DFT results

Q: What does rigid-ion Morse (force field) give for Ti₂SnO₆ (C222, orthorhombic)?
A: The polycrystalline shear modulus in the Voigt-Reuss-Hill approximation is 12.92 GPa and the Young's modulus (Voigt–Reuss–Hill average) is 36.84 GPa.

Q: What does r2SCAN meta-GGA give for ScHfAsTe₂ (R3m, rhombohedral)?
A: The r2SCAN resistivity of a square wire of width 8 nm at room temperature is 93.7 μΩ·cm.

Q: What does phonons alone in r²SCAN, at 300 K give for rock-salt scandium monosulphide?
A: The mean free path of conduction electrons at room temperature with the r2SCAN meta-GGA is 2.7 nm.

Task: estimate the r2SCAN meta-GGA result for LaIn₃ (Pm3̄m, cubic) (remark: doubtful).
Answer: average Fermi velocity 7.143 10⁵ m/s

Task: estimate the BEEF-vdW against the same mixture result for BiMg₂AlO₆ (R3, rhombohedral) (compare: mixture).
Answer: BEEF-vdW energy relative to the mixture of competing phases 61 meV/atom

Task: estimate the DFT (PBE) result for TaTiMo (P3m1, trigonal) (fixed TaWMo cell) (remark: doubtful).
Answer: average Fermi velocity 3.183 10⁵ m/s

Q: What does DFT (PBEsol) give for ThSbTe₂ (Cmcm, orthorhombic)?
A: The net magnetic moment μ is 0.0 μB per atom.

Task: estimate the DFT (PBE) result for Ge₂ZrTiO₈ (P2, monoclinic) (under biaxial strain of +0.75% in the (001) plane).
Answer: computed bandgap 2.5 eV

Q: What does DFT-LDA give for TaAgCo₂ (P4/mmm, tetragonal) (fixed TaRuCo₂ cell)?
A: The average Fermi velocity is 2.794 10⁵ m/s and the highest spin moment of any atom is 0.000 μ_B.

Task: estimate the r2SCAN meta-GGA result for LuCoSi (P4/nmm).
Answer: bulk modulus B_0 115 GPa

Q: What does DFT (PBEsol) give for SrPd₃B₂ (P6/mmm, hexagonal) (wavelength: 532, thickness: 10)?
A: The CIELAB chroma C*_ab is 9, the solar absorptance of a flat surface is 44 %, the visible light transmission (VLT) at 10 nm film thickness is 31 %, the spectral bandwidth of optical hyperbolicity is 0.00 eV and the absolute reflectance anisotropy between polarizations at 532 nm is 33 points.

Task: estimate the HSE06 hybrid DFT result for Na3HfF7 (Fmm2).
Answer: net magnetic moment μ 0.0 μB per atom

Task: estimate the PET-OMAD-S (machine-learned potential) result for Al3PAs2 (Cm).
Answer: polycrystalline longitudinal sound velocity 6.098 km s⁻¹, speed of sound (shear waves, polycrystal) 3.382 km s⁻¹ and Debye temperature derived from elastic moduli 400.0 K

Q: What does drift-diffusion with the PBEsol/HSE06 barrier give for the TiC/HfO₂ (2.8 nm)/SiO₂ (0.4 nm) stack with 3 Ta in the cap plane, 3 vacancies in the oxygen plane and 4 vacancies in the contact plane?
A: The gate threshold voltage is 0.490 V and the channel charge density is 3.24 10¹²/cm².

Q: What does DFT-LDA give for hexagonal GeSb4Te7 (P-3m1) (+1% biaxial strain in the (0001) plane) (remark: doubtful: the gap is so narrow that the bands may be crossed or inverted)?
A: The computed smallest direct gap is 0.053 eV.

Q: What does r2SCAN meta-GGA give for TaFe (Pm3̄m, cubic)?
A: The mass per unit volume is 13.70 g/cm³, the decomposition energy ΔE_d (compound minus competing phases) is 43 meV/atom, the cohesive energy per atom is 6.36 eV/atom and the electronic DOS g(E_F) is 0.60 per eV per atom.